Pt1 Sn1 Zn1 (space group F-43m, no. 216) / r²SCAN+rVV10 / unit cell volume (Z = 4): 232.0 Å³
TiRh2Al (space group I4/mmm) / DFT-PBEsol / unit cell volume (8 atoms): 110.8 Å³
Co1 Ir2 W1 (space group Amm2, no. 38) / MACE-MPA-0 (machine-learned potential) / unit cell volume: 221.2 Å³ / number of atoms in the cell: 16
MgGa2Se4 (space group Fd-3m) / r²SCAN0 / unit cell volume: 1261 Å³ / number of formula units Z: 8 / volume per atom: 22.51 Å³
LiMg5 (space group P-62m) / DFT-PBE / unit cell volume (Z = 1): 133.2 Å³
Ca2 P3 Pd4 (space group I-4m2, no. 119) / DFT (r2SCAN) / unit cell volume (Z = 2): 322.4 Å³
La2 Rh1 Se6 Zn1 (space group P21/c, no. 14) / r²SCAN+rVV10 / unit cell volume (40 atoms): 909.6 Å³
Cu6 In1 Sn1 (space group P-6m2, no. 187) / DFT-PBEsol / unit cell volume (Z = 1): 109.9 Å³ / volume per atom: 13.74 Å³
Al3 Pt1 (space group P2/m, no. 10) / LAK / unit cell volume: 67.50 Å³ / number of formula units Z: 1 / volume per atom: 16.88 Å³
Ge3 Ta1 Ti2 (space group Pmmm, no. 47) / r²SCAN-L / unit cell volume: 96.33 Å³ / number of atoms in the cell: 6
Bi1 Zn2 (space group I41/amd, no. 141) / DFT-PBEsol / unit cell volume (12 atoms): 237.4 Å³ / volume per atom: 19.78 Å³
N5 W1 Y3 (space group C2/m, no. 12) / DFT (r2SCAN) / unit cell volume (Z = 4): 520.6 Å³
Bi1 O6 Sc1 Ti2 (space group R3, no. 146) / DFT-PBE / unit cell volume (hexagonal axes, 30 atoms): 364.7 Å³
Fr1 Li1 Pb1 S2 (space group C2/m, no. 12) / r²SCAN+rVV10 / unit cell volume (Z = 4): 623.4 Å³
Pt2CdIn3Zn2 (space group I4mm) / DFT-PBEsol / unit cell volume: 286.5 Å³ / number of atoms in the cell: 16
O6 Sn5 Zn1 (space group Cm, no. 8) / PBE+D3(BJ) / unit cell volume: 414.8 Å³ / number of atoms in the cell: 24